Computed values

We ran Boltzmann equation in PET-MAD, on a structure that the potential relaxed and DFT didn't, with Sb's mass set to 27 on K2TaSbO6 in #225 (temperature: 300, grain: 20, mass of: Sb, mass: 27.0) and found that its mean lattice thermal conductivity at 300 K by the Boltzmann equation in a learned potential, with one element's mass changed is 20.06 W/(m K), its lattice thermal conductivity in its best direction at 300 K by the Boltzmann equation in a learned potential, with one element's mass changed is 20.06 W/(m K), its lattice thermal conductivity in its worst direction at 300 K by the Boltzmann equation in a learned potential, with one element's mass changed is 20.06 W/(m K), its ratio of the best direction's lattice thermal conductivity to the worst's at 300 K by the Boltzmann equation in a learned potential, with one element's mass changed is 1.00, its mean lattice thermal conductivity with one isotope of each element at 300 K by the Boltzmann equation in a learned potential, with one element's mass changed is 20.2 W/(m K) and its mean width of the phonons, as a share of their frequency, at 300 K by the Boltzmann equation in a learned potential, with one element's mass changed is 0.8 %.